{"compound": "Co2WGe2", "space_group": "Fmmm, orthorhombic", "method": "PBEsol+DMFT", "electronic specific heat coefficient Cel/T [mJ/(mol K²)]": 12.705}
{"compound": "NiAg2Cu4", "space_group": "R3m, rhombohedral", "system": "at 5 GPa", "method": "PBEsol+DMFT", "electronic specific heat coefficient Cel/T [mJ/(mol K²)]": 10.647}
{"compound": "Co3PtPd2", "system": "(100) slab, about 11 Å thick (on the ordered crystal's own axes), with Ir for the outermost Pd", "method": "PBEsol+DMFT", "electronic specific heat coefficient Cel/T [mJ/(mol K²)]": 153.66}
{"compound": "WRu4Al3", "space_group": "I4/mmm, tetragonal", "method": "PBEsol+DMFT", "electronic specific heat coefficient Cel/T [mJ/(mol K²)]": 5.688}
{"compound": "HfFeAs", "space_group": "P-62m, hexagonal", "system": "on the lattice of NbFeAs", "method": "PBEsol+DMFT", "electronic specific heat coefficient Cel/T [mJ/(mol K²)]": 10.977}
{"compound": "CoPd3", "space_group": "P4/nmm", "method": "PBEsol+DMFT", "electronic specific heat coefficient Cel/T [mJ/(mol K²)]": 71.48}
{"compound": "ReVS3Se", "space_group": "P3m1, trigonal", "method": "PBEsol+DMFT", "electronic specific heat coefficient Cel/T [mJ/(mol K²)]": 14.286}
{"compound": "Ta2NiSi2", "space_group": "Immm, orthorhombic", "method": "PBEsol+DMFT", "electronic specific heat coefficient Cel/T [mJ/(mol K²)]": 2.635}